According to r²SCAN+rVV10, Co3In2P4 in Pm has a DOS(EF) of 0.33 per eV per atom.